Compound	Symmetry	System	Method	Remark	Result	experiment
B2 Mg1 O6 Pt1	No. 148	-	HSE06	-	calculated smallest direct gap 4.24 eV; calculated band-gap energy (incl. SOC) 4.16 eV; calculated direct gap Eg,dir with spin-orbit coupling included 4.28 eV	-
La2Fe3Si4	Cmcm	-	r2SCAN	-	maximum atomic magnetic moment μ_max 2.44 Bohr magnetons; net magnetization 0.00 T; absolute value of the spin polarization at EF 0.00 %; FM stabilisation energy against the most favourable competing order -13 meV per magnetic atom	-
Br2 Ce1 I4 Tl2	No. 12	-	r2SCAN+rVV10	-	number of electrons in occupied 6s states per Tl atom 2.0; occupied Tl 6s band center relative to the valence band maximum -3.95 eV; number of electrons in occupied 6p states per Tl atom 0.8; number of electrons in occupied 5d states per Ce atom 2.1; number of electrons in occupied 4f states per Ce atom 1.0; occupied Ce 4f band center relative to the valence band maximum -0.77 eV	-
Ag2 Gd2 In1	No. 127	-	LDA+U+SOC	-	magnetic moment per atom 2.94 μ_B/atom	-
Sr(SCN)2	C2/c	-	r2SCAN	-	G 15.3 GPa; elastic modulus (E) 38.7 GPa; Poisson coefficient 0.26; crystallographic density Dx 2.52 g/cm^3; hydrostatic bulk modulus 24.8 GPa; universal anisotropy index (5G_V/GR + KV/KR − 6) 1.0	-
C2 Na1 O6 Rh1	No. 148	-	r2SCAN	-	energy above the ground-state hull 0.0 meV/atom; E_coh 5.35 eV per atom; crystallographic density Dx 3.96 g/cm^3	-
orthorhombic Dy2TiO5	-	-	r2SCAN	-	rms displacement of O along the a axis at 298 K 0.079 angstrom; rms displacement of O along the b axis at 298 K 0.072 angstrom; u_rms,∥c(O, 298 K) 0.080 angstrom	-
Ag1 Cd1 Cu1 Se4 Si1	No. 82	(101) slab, outermost layer half a plane of Cd, subsurface Se, from the bulk band edges	r2SCAN	-	surface ionization potential 5.13 eV	-
VFe4AlSi2	R-3m	(11-20) surface, 3.9 Å film	PBEsol	doubtful	highest spin moment of any atom 1.580 Bohr magnetons	-
Sr2MgRh3As4	P-4m2	-	r2SCAN	-	interband ε2 at 3 eV 4.4; interband ε2 at 5 eV 7.3	-
C14H28Cu2O20	No. 2	-	r2SCAN+rVV10	-	energy above the ground-state hull 99 meV/atom; E_coh 4.52 eV per atom; crystallographic density Dx 2.04 g/cm^3	-
Pb1 Po2 Sn2 Te1	No. 139	-	r2SCAN+rVV10	-	crystallographic density Dx 8.08 g/cm^3; decomposition energy (negative if stable) 7 meV/atom; E_coh 3.16 eV per atom	-
actinium chloride	No. 176	Hf substituting for Ac (Hf_Ac)	r2SCAN+rVV10 with HSE06 band edges	further charges may be stable	emission FWHM at 300 K for hole capture in charge state 0 0.48 eV	-
Cs1 In7 S9	No. 59	-	r2SCAN+rVV10	-	mean Bader basin volume V_Bader of Cs 37.4 Å3; mean Bader basin volume V_Bader of In 19.3 Å3; mean Bader basin volume V_Bader of S 29.4 Å3	-
C13H18N4S	No. 2	-	r2SCAN+rVV10	-	elastic tensor component C24 -2.0 GPa; elastic tensor component C25 -1.5 GPa; elastic tensor component C26 -1.3 GPa; elastic tensor component C34 -1.7 GPa; elastic tensor component C35 -1.4 GPa; elastic tensor component C36 -0.1 GPa	-
Al5 As3 P2	No. 119	external pressure of 2 GPa	mBJ	-	median optical transition energy E_med 5.284 eV	-
Ag1 K2 Sb1	No. 63	-	strained cells' levels (r2SCAN, without spin-orbit coupling)	-	electron DP constant 1.3 eV	-
melt-quenched amorphous Sn0.75Zn0.14In0.11O1.81	-	-	r2SCAN+rVV10	a learned potential made the glass	mass density ρm 6.59 g/cm^3	-
C12H12Fe2O8S2	No. 2	-	r2SCAN+rVV10	-	mean net atomic charge of Fe from Bader analysis 0.79 e; mean net atomic charge of H from Bader analysis 0.05 e; mean net atomic charge of C from Bader analysis 0.65 e; mean net atomic charge of O from Bader analysis -1.18 e; mean net atomic charge of S from Bader analysis -0.28 e	-
La1 Rh1 Sn3	No. 107	-	r2SCAN	metallic, and in good metals electrons carry most of the heat	carrier thermal conductivity at 300 K according to the Wiedemann–Franz law 25 W m⁻¹ K⁻¹; Pugh ratio (K/G) 2.70; vl 3.94 km s⁻¹; vt 1.96 km s⁻¹; average acoustic velocity 2.20 km s⁻¹; Debye temperature 224 K; minimum phonon thermal conductivity 0.51 W m⁻¹ K⁻¹	-
Al1 Se2 Y3	No. 71	-	r2SCAN+rVV10	-	interband ε2 at 0.5 eV 16; interband ε2 at 0.75 eV 26; interband ε2 at 1 eV 24; interband ε2 at 1.25 eV 21; interband ε2 at 1.5 eV 14; interband ε2 at 2 eV 11	-
Be2 Ge1 P4 Si1	No. 82	-	r2SCAN	-	mass-specific isochoric heat capacity at 298 K 0.629 kJ/(kg K)	-
Zr3NbGa2C2	P-3m1	-	PBEsol	-	E_form -0.76 eV per atom	-
Al2 Cu1 N4 P1	No. 31	(010) slab	r2SCAN+rVV10	-	γ_surf 2.32 J/m²	-
Bi1 H1 Na4	No. 12	-	r2SCAN+rVV10	-	electron effective mass in a direction tilted 18 degrees from the a axis 0.29 m_e; electron m* (∥ b) 0.37 m_e; electron effective mass along a direction 18° from the reciprocal axis c* 1.0 m_e	-
Au1 Ga1 Ni1 Sc1	No. 186	-	PBEsol	-	electronic density of states near the Fermi level (within about 0.2 eV) 0.501 states/eV per atom	-
Ca1 Hf4 O12 Sr3	No. 6	Li substituting for Ca (Li_Ca)	r2SCAN with HSE06 band edges	-	(-1/0) acceptor level above the valence band 0.95 eV; (-1/0) acceptor level below the conduction band 4.96 eV	-
Fe1 S5 Th2	No. 15	-	r2SCAN	-	energy above the ground-state hull 20 meV/atom; E_coh 5.77 eV per atom; crystallographic density Dx 6.53 g/cm^3; ΔHf (incl. SOC) -1.851 eV per atom	-
magnesium nitride	No. 164	(11-20)-plane biaxial strain: +3%	HSE06	-	calculated band-gap energy 2.55 eV	unstrained Mg3N2 (anti-bixbyite, Ia-3): band gap = 2.8 eV
Bi1 Ir1 Ti1	No. 216	-	TPSSh	-	calculated lowest direct bandgap 1.320 eV	-
Ba4 Li1 Np3 O12	No. 148	-	r2SCAN+U	-	magnitude of the Np spin magnetic moment with spin-orbit coupling 1.62 Bohr magnetons; total spin mag. moment incl. SO coupling 5.65 μB per formula unit	-
Pm-3m SrTiO3(110) on P-4m2 AlInP2(100) [zincblende (110)]	-	-	r2SCAN+rVV10	-	work of separation 1.74 J/m²; shortest interfacial contact distance 1.82 angstrom; interfacial dipole shift -2.13 eV	-